Computed values

crystal  space group  system  theory  remark  result
Hf$_{6}$MnSe$_{2}$  P$\bar{6}$2m  -  DFT-r2SCAN  -  magnetization 0.14 T; spin polarisation P(E$_{F}$) -2 %
C6H2Br2N2O  P212121  -  DFT (LDA)  doubtful  directionally averaged hole effective mass (harmonic mean) 6.843 m_0
CdGa$_{4}$ON$_{4}$  P3m1  temperature: 300  DFT-r2SCAN  -  lattice thermal conductivity along [001] at 300 K obtained by solving the BTE with r2SCAN force constants 17.71 W/mK
CuZn2GaS4  I-4  -  DFT-HSE06  -  calculated min. direct gap 2.46 eV; D$_{calc}$ 4.19 g/cm^3; energy relative to competing phases 5 meV/atom
Mg$_{2}$YPt$_{9}$  P4/mmm  calcium on the magnesium site (CaMg), 1 in 4  DFT-HSE06  -  near-Fermi-level density of states (DOS, window half-width ≈ 0.4 eV) 0.605 states/eV per atom
RbLaMnWO6  P21  -  r2SCAN+U  -  enthalpy of formation -2.68 eV/atom
yttrium sesquibromide  C2/m  -  DFT-HSE06  -  calculated min. direct gap 1.26 eV; calculated E$_{g}$ (with SOC) 1.17 eV
α-lithium aluminate  -  -  r2SCANh  -  calculated VBM–CBM gap 8.50 eV
ZnSnF6  R-3  F vacancy  DFT-HSE06  -  transition level ε(0/+) measured from the VBM 4.76 eV; donor ionization energy (0/+) 1.60 eV; acceptor ionization energy (-/0) 4.91 eV; transition level ε(-/0) measured down from the CBM 1.44 eV
HfAs$_{2}$S$_{2}$  R$\bar{3}$m  temperature: 300  HSE06+D3  without scattering by electrons  κ$_{L}$ along the highest-κ$_{L}$ direction (BTE, HSE06, 300 K) 26.63 W/mK; mean lattice contribution to the thermal conductivity at 300 K with all elements monoisotopic (Boltzmann equation, HSE06) 18.24 W/mK; HSE06 lattice thermal conductivity in the a direction at 300 K from the phonon BTE 26.63 W/mK; HSE06 phonon thermal conductivity in the b direction at 300 K from Boltzmann transport theory 26.63 W/mK; phonon thermal conductivity along c at 300 K from Boltzmann transport calculations with the HSE06 hybrid functional 1.27 W/mK
CsNiScBr$_{6}$  P312  -  r2SCAN+U+rVV10  -  magnetization 0.073 T
Ga$_{2}$AlP$_{2}$As  P$\bar{3}$m1  -  DFT-r2SCAN  -  minimum optical phonon frequency ω$_{min}$ at the Γ point (imaginary modes negative) 44.92 cm-1
SrHf(PO$_{4}$)$_{2}$  C2/m  -  DFT-r2SCAN  -  E_above_hull 9 meV/atom; atomisation energy per atom 6.22 eV/atom; D$_{calc}$ 4.55 g/cm^3; ΔE$_{f}$ with SOC -3.078 eV/atom
Sc$_{5}$Ru$_{4}$Au  P4/mmm  -  DFT-r2SCAN  -  d$_{NN}$(Sc–Ru) 2.70 Å; d$_{NN}$(Sc–Au) 2.92 Å
Pu$_{7}$AsCl$_{12}$  R$\bar{3}$  -  r2SCAN+U  -  d$_{NN}$(Pu–Cl) 2.85 Å; d$_{NN}$(Pu–As) 2.94 Å
magnesium tetraphosphide  P2$_{1}$/c  at 300 K  DFT-r2SCAN  -  a-axis κ$_{ph}$ within one 100 nm crystallite 4.0 W/mK; intragrain lattice thermal conductivity along b for a grain size of 100 nm 5.4 W/mK; κ$_{L}$ ∥ c (within one 100 nm grain) 5.1 W/mK